DFT results

NaNbTe2 [P-6m2], temperature: 300, doping: 20 by r²SCAN with spin-orbit coupling -> n-type conductivity mass at room temperature and a doping level of 10²⁰ cm⁻³ 0.55 m0, n-type PF_max (300 K, τ = 10 fs) 18.2 μW/(cm K²), maximum n-type power factor along the best axis at room temperature (τ = 10 fs) 25.6 μW/(cm K²), hole m*<sub>cond</sub> at p = 10²⁰ cm⁻³ and 300 K 0.70 m0, maximum p-type power factor at room temperature (τ = 10 fs) 8.7 μW/(cm K²), maximum p-type power factor along the best axis at room temperature (τ = 10 fs) 9.4 μW/(cm K²)